- Ti₄N in Cmmm, (201) surface plane: PET-MAD, on structures that it relaxed and DFT didn't (remark: on (201), nearest to Ti) barrier to splitting adsorbed H2O by a learned potential, which relaxed the structures 0.06 eV, transition-state energy for splitting H2O by a learned potential, which relaxed the structures -0.86 eV